Q: What does r2SCAN give for monoclinic GaZn5Ni6 (space group P2/m, No. 10)?
A: The electric field gradient Vzz at Ga is -2.28 ×10²¹ V/m², the Ga quadrupolar asymmetry parameter ηQ is 0.12, the unsigned quadrupole coupling constant (QCC) of Ga is 9.45 MHz and the highest ν_NQR(Ga) is 4.73 MHz.

Q: What does r2SCAN give for monoclinic Pd4Ca3Sb2 (space group C2/m, No. 12)?
A: The electric field gradient Vzz at Sb is -7.45 ×10²¹ V/m², the Sb quadrupolar asymmetry parameter ηQ is 0.21, the unsigned quadrupole coupling constant (QCC) of Sb is 97.8 MHz and the highest ν_NQR(Sb) is 29.1 MHz.

Q: What does r²SCAN+rVV10 give for orthorhombic CdMg2TeSe2 (space group Cmc2_1, No. 36)?
A: The electric field gradient Vzz at Te is -10.7 ×10²¹ V/m², the Te quadrupolar asymmetry parameter ηQ is 0.78, the electric field gradient Vzz at Se is 7.04 ×10²¹ V/m² and the Se quadrupolar asymmetry parameter ηQ is 0.18.

Q: What does r²SCAN+rVV10 give for monoclinic HfAg2Te3 (space group C2/m, No. 12)?
A: The electric field gradient Vzz at Hf is -12.8 ×10²¹ V/m², the Hf quadrupolar asymmetry parameter ηQ is 0.24, the unsigned quadrupole coupling constant (QCC) of Hf is 1040 MHz and the highest ν_NQR(Hf) is 222 MHz.

Task: estimate the r2SCAN result for tetragonal MnTlSeF2 (space group P4/mmm, No. 123).
Answer: electric field gradient Vzz at Tl 49.6 ×10²¹ V/m², Tl quadrupolar asymmetry parameter ηQ 0.00, electric field gradient Vzz at Mn 3.36 ×10²¹ V/m², Mn quadrupolar asymmetry parameter ηQ 0.00, unsigned quadrupole coupling constant (QCC) of Mn 26.8 MHz and highest ν_NQR(Mn) 8.05 MHz

Task: estimate the r²SCAN+rVV10 result for rhombohedral NbRb6I12 (space group R-3, No. 148).
Answer: electric field gradient Vzz at Rb 3.16 ×10²¹ V/m², Rb quadrupolar asymmetry parameter ηQ 0.88, unsigned quadrupole coupling constant (QCC) of Rb 10.2 MHz, highest ν_NQR(Rb) 5.72 MHz, electric field gradient Vzz at Nb -0.22 ×10²¹ V/m² and Nb quadrupolar asymmetry parameter ηQ 0.00

Q: What does r2SCAN give for monoclinic AgAsSeS (space group Pm, No. 6)?
A: The electric field gradient Vzz at Ag is 3.32 ×10²¹ V/m², the Ag quadrupolar asymmetry parameter ηQ is 0.81, the electric field gradient Vzz at As is -14.7 ×10²¹ V/m², the As quadrupolar asymmetry parameter ηQ is 0.16, the unsigned quadrupole coupling constant (QCC) of As is 111 MHz and the highest ν_NQR(As) is 55.6 MHz.

Task: estimate the r2SCAN result for monoclinic Al3Au7La2 (space group P2/m, No. 10).
Answer: electric field gradient Vzz at La 9.85 ×10²¹ V/m², La quadrupolar asymmetry parameter ηQ 0.19, unsigned quadrupole coupling constant (QCC) of La 49.1 MHz and highest ν_NQR(La) 10.5 MHz